Computed values

Calculations on Ba6Mg23Si (space group Fm-3m) with DFT-r2SCAN yield a modulus of rigidity of 17 GPa and a Young's modulus E of 42 GPa.
With perturbation theory (r²SCAN), we obtain for tetradymite Bi2Te2S (temperature: 600, bands: hse06, carriers: holes, doping: 19) an optical dielectric constant (AMSET input) of 17.7.